DFT results

At the HSE12s level, Zr8CuNiGa2 (P422) shows a unit-cell volume (Z = 1) of 236.1 Å³ and a volume per atom of 19.68 Å³.

According to r2SCAN meta-GGA, Ag2CdO4 (P2/c) has a unit-cell volume (14 atoms) of 198.2 Å³.

At the r2SCAN+rVV10 level, BaAgTeCl (P4/nmm) shows a unit-cell volume (8 atoms) of 228.9 Å³.

At the r2SCAN+rVV10 level, Tl2MgSnTe4 (P4/nbm) shows a unit-cell volume (16 atoms) of 522.6 Å³.

According to DFT-LDA, MgSb2 (I4/mcm) has a unit-cell volume of 289.8 Å³ and a number of atoms in the cell of 12.

According to r2SCAN meta-GGA, Ca2La2NiO6(O2) (P21/c) has a unit-cell volume (Z = 2) of 333.6 Å³ and a volume per atom of 12.83 Å³.

At the DFT (PBEsol) level, CsCl-type FeAl shows a unit-cell volume of 23.05 Å³ and a number of formula units Z of 1.

According to DFT (PBEsol), TaMoNiAl9 (R3) has a unit-cell volume (hexagonal axes, Z = 3) of 541.5 Å³ and a volume per atom of 15.04 Å³.

At the PET-MAD-S 1.6 (machine-learned potential) level, CsRb3TeHI (Imm2) shows a unit-cell volume of 595.9 Å³ and a number of atoms in the cell of 14.

At the DFT-LDA level, ZrTi3O8 (Cmmm) shows a unit-cell volume of 255.3 Å³, a number of formula units Z of 2 and a volume per atom of 10.64 Å³.

According to PET-OMat-S (machine-learned potential), LaPtGe2Sn (I4mm) has a unit-cell volume (10 atoms) of 224.7 Å³.

According to PET-OMAD-S (machine-learned potential), ordered Ba0.375Sr0.625 (I4/mmm) has a unit-cell volume (16 atoms) of 876.9 Å³.